First-principles data

| Crystal | Theory | Energy of formation [eV per atom] |
|---|---|---|
| A15 Mo$_3$Al | DFT (PBE) | -0.2 |